Computed values

compound; symmetry; functional; bulk modulus [GPa]
trigonal Y2Pt4InAl; P-3m1, no. 164; r2SCAN meta-GGA; 137
rhombohedral Sc2ZrTlP2Se2; R-3m, no. 166; r2SCAN meta-GGA; 74
monoclinic Cs2OsO2F4; C2/m, no. 12; DFT (PBEsol); 22
tetragonal Ca5Mg4Al; P4/mmm, no. 123; DFT (PBEsol); 29
monoclinic CaNiP4O12; C2/c, no. 15; r²SCAN+U; 56
rhombohedral Mg4Au3Bi; R-3m, no. 166; r2SCAN meta-GGA; 64
orthorhombic ZrMnSi2; Immm, no. 71; r2SCAN meta-GGA; 134
hexagonal Mo2Te3Se; P-6m2, no. 187; r²SCAN+rVV10; 42
orthorhombic AgPdO3; Cmmm, no. 65; r2SCAN meta-GGA; 178
monoclinic MgCdHg2SeTe3; Cm, no. 8; DFT (PBEsol); 41
fluorite-type PtSn2; -; DFT (PBEsol); 107
orthorhombic NaPbScO4; Pmc21, no. 26; r2SCAN meta-GGA; 108
cubic ZnCu4In; F-43m, no. 216; PET-OMat-S (machine-learned potential); 103
rhombohedral ZnAlNSe; R3m, no. 160; DFT (PBEsol); 110
orthorhombic HfRuSi; Pnma, no. 62; PET-OMat-S (machine-learned potential); 191
Hf2TiSe4Te2; C2/m; rVV10; 31